Calculated properties

DFT-PBE predicts that Ga2TeU2 [R-3m, no. 166] has a net magnetic moment of 5.61 μB per formula unit.

DFT-r2SCAN gives Al<sub>5</sub>Ca<sub>2</sub>Zn<sub>3</sub> [Ibam, orthorhombic] a total magnetic moment of 0.00 μB per formula unit.

r2SCAN+rVV10 gives barium zinc oxide (BaZnO<sub>2</sub>) [Pbca, orthorhombic] a net magnetic moment of 0.00 μB/formula unit.

DFT-r2SCAN gives AuGaHfO<sub>3</sub> [P-1, triclinic] a net magnetic moment of 0.00 μB per formula unit.